Formula, Space group, System, Functional, Remark, Result
Mg2Pd3O8, C2/m, -, DFT-r2SCAN, -, highest infrared-active longitudinal optical mode frequency 710 cm^-1
YRuCu, Cmcm, 99Ru Mössbauer spectrum, DFT-r2SCAN, -, isomer shift at Ru nuclei with respect to a metallic Ru absorber 0.01 mm/s; eQV_zz(Ru) -0.55 mm/s; Vzz at the Ru nucleus -7.15 ×10²¹ V/m²; quadrupole asymmetry parameter for ruthenium 0.74
ZrVO4, I41/a, -, r2SCAN+U, -, saturation magnetic polarisation Js 0.18 T
Cs5OBrCl2, Immm, -, r2SCAN+rVV10, -, electron m* (∥ a) 0.42 m_e; electron effective mass me* along the b direction 0.44 m_e; electron m* (∥ c) 0.48 m_e
TlPbIrO4, Imma, -, DFT-HSE06, -, theoretical E_gap with SO coupling 0.00 eV
CsK2PdO2, Pnnm, -, r2SCAN+rVV10, -, ΔEf -1.05 eV per atom
Co4NiAl5(101) surface, P4/mmm, d_slab = 11.0 Å, DFT-PBEsol, -, vacuum work function 4.17 eV
Ti5TaSb2, P-4m2, +2% uniaxial deformation along [001], DFT-PBEsol, -, atomic volume 17.4 A^3/atom
Cs4Mg3H10, Cmce, -, DFT-r2SCAN, -, rms displacement u_rms of Cs along [100] at T = 298 K 0.134 Å; root-mean-square displacement of cesium atoms along b at 298 K 0.142 Å; rms thermal displacement of Cs atoms parallel to c at 298 K 0.154 Å; rms displacement u_rms of Mg along [100] at T = 298 K 0.120 Å; root-mean-square displacement of magnesium atoms along b at 298 K 0.117 Å; rms thermal displacement of Mg atoms parallel to c at 298 K 0.112 Å
ordered In0.5Ga0.5N, Pmc21, "N interstitial, in equilibrium with the host's decomposition products", r2SCAN with HSE06 band edges, -, formation energy in the +2 charge state with the Fermi level at the valence band maximum 1.50 eV; formation energy in the +1 charge state with the Fermi level at the valence band maximum 1.99 eV; formation energy in the 0 charge state with the Fermi level at the valence band maximum 3.43 eV; formation energy in the -1 charge state with the Fermi level at the valence band maximum 5.56 eV
LaHfNbO6, P-31c, -, DFT-r2SCAN, -, ΔEf -3.48 eV per atom
BaCuAs, P63/mmc, -, DFT-r2SCAN, -, magnetic moment 0.00 μB per atom
cubic rubidium cadmium trifluoride(100) surface, Pm-3m, "RbF termination above CdF2, from the bulk band edges", DFT-r2SCAN, -, surface electron affinity χ 2.13 eV
FeCo4Sn5, P4/mmm, -, OFR2, -, density of states within about 0.2 eV of the Fermi energy 0.398 states/eV per atom; spin polarization near the Fermi level -17.15 %; maximum site-projected spin moment 1.324 μ_B
K2ZrH6, Ama2, -, DFT-r2SCAN, -, energy offset between the first and second valence bands 0.20 eV
LiO2Cl, Cmcm, under an applied pressure of 2 GPa, HSE06+D3, without LO-TO splitting, maximum zone-center phonon frequency (no LO-TO splitting) 899 cm^-1
ordered In0.6Ga0.4As0.2Sb0.8, R3m, -, TPSS, doubtful: it includes the strain energy of another functional's geometry, ΔEf -0.10 eV per atom
Sc3N2, P-3m1, -, DFT-r2SCAN, -, spectral extent of optical hyperbolicity 0.20 eV; mean interband ε″ (800–2500 nm) 17
CaLa2Ir, -, "(11-20) surface slab, ca. 8 Å thick, in the ordered crystal's own setting", DFT-r2SCAN, -, vacuum work function 2.83 eV
Bi2TeS2, R3m, "Eu-on-Bi substitution, 3a (0, 0, 0.21)", r2SCAN+rVV10 with HSE06 band edges, -, trap level Et − Ev (0/-) 0.65 eV; trap depth Ec − Et (0/-) 0.51 eV
Ca5Pd2Sb(001) surface, I4/mcm, -, DFT-r2SCAN, "on the Sb side of (001), S next to Ca, H to Sb", dissociative chemisorption energy of H2S with fragments on neighbouring sites at the r²SCAN level -0.78 eV
Pd3Cu2Ga, Cmmm, -, DFT-r2SCAN, -, number of 4d electrons per palladium atom in filled states 9.4; Pd 4d-band center vs. EF (occupied states) -3.27 eV; number of 3d electrons per copper atom in filled states 9.8; Cu 3d-band center vs. EF (occupied states) -2.34 eV; number of 4s electrons per gallium atom in filled states 1.1; Ga 4s-band center vs. EF (occupied states) -7.40 eV
Ba2TiMnSe6, P-3m1, "biaxial ε∥ = +1.5%, (0001) plane", DFT (LDA), not the ground state, density of states within about 0.2 eV of the Fermi energy 0.335 states/eV per atom; spin polarization near the Fermi level -3.52 %; maximum site-projected spin moment 2.684 μ_B
HfRhSi, Pnma, -, DFT-r2SCAN, -, incompressibility 203 GPa